Simulation summary

Formula, Space group, Theory, Result, experimental value
triclinic vanadium trichloride, P1̄, r2SCAN+U+rVV10, Néel temperature TN 17 K; mean-field ordering temperature 65 K; Curie-Weiss temperature θCW 48 K; width of the magnon spectrum 32 meV; maximum magnon velocity v_max 2.4 km/s, "VCl3 (hexagonal, R-3): Curie-Weiss temperature -30.1 K"
tetragonal SrMnF₄, I4₁/a, r2SCAN+U, Néel temperature TN 2.2 K; mean-field ordering temperature 3.4 K; Curie-Weiss temperature θCW -3.7 K; width of the magnon spectrum 0.38 meV; maximum magnon velocity v_max 0.17 km/s; lowest magnon velocity 0.11 km/s, -
triclinic BaIr₂F₁₂, P1̄, r2SCAN+rVV10, Néel temperature TN 7.3 K; mean-field ordering temperature 11 K; Curie-Weiss temperature θCW 4.3 K; width of the magnon spectrum 4.7 meV; maximum magnon velocity v_max 0.84 km/s; lowest magnon velocity 0.20 km/s, -
tetragonal gadolinium orthoniobate, -, DFT-r2SCAN, Néel temperature TN 2.1 K; mean-field ordering temperature 3.2 K; Curie-Weiss temperature θCW -3.2 K; width of the magnon spectrum 0.23 meV; maximum magnon velocity v_max 0.097 km/s; lowest magnon velocity 0.07 km/s, GdNbO4 (phase not stated): Néel temperature 1.67 K
monoclinic NaCrVO₅, C2/c, r2SCAN+U, Néel temperature TN 81 K; mean-field ordering temperature 745 K; Curie-Weiss temperature θCW 714 K, -
hexagonal TiVAl, P6₃/mmc, DFT-r2SCAN, Néel temperature TN 1190 K; mean-field ordering temperature 1600 K; Curie-Weiss temperature θCW -323 K; maximum magnon velocity v_max 140 km/s; lowest magnon velocity 83 km/s, -
orthorhombic Sr₄TiRuO₈, Cmmm, DFT-r2SCAN, Néel temperature TN 5.1 K; mean-field ordering temperature 7.0 K; Curie-Weiss temperature θCW -5.1 K; width of the magnon spectrum 2.5 meV; maximum magnon velocity v_max 1.5 km/s; lowest magnon velocity 0.75 km/s, -
monoclinic Cu₂MnSnSe₂S₂, C2, DFT-r2SCAN, Néel temperature TN 23 K; mean-field ordering temperature 36 K; Curie-Weiss temperature θCW -60 K; width of the magnon spectrum 5.0 meV; maximum magnon velocity v_max 4.0 km/s; lowest magnon velocity 0.74 km/s, -
monoclinic MnVO₄, C2/m, r2SCAN+U, Néel temperature TN 46 K; mean-field ordering temperature 86 K; Curie-Weiss temperature θCW 64 K; width of the magnon spectrum 21 meV; maximum magnon velocity v_max 2.0 km/s; lowest magnon velocity 0.52 km/s, -
tetragonal KFeCl₂F, P4/mmm, r2SCAN+U, Néel temperature TN 142 K; mean-field ordering temperature 200 K; Curie-Weiss temperature θCW -223 K; width of the magnon spectrum 26 meV; maximum magnon velocity v_max 11 km/s; lowest magnon velocity 9.0 km/s, -
cubic Na₁₀EuSn₁₂, I4̄3m, r2SCAN+U, Néel temperature TN 1.9 K; mean-field ordering temperature 2.5 K; width of the magnon spectrum 0.19 meV, -
monoclinic LiFeF₃, P2₁/m, r2SCAN+U, Néel temperature TN 6.0 K; mean-field ordering temperature 12 K; width of the magnon spectrum 2.8 meV, -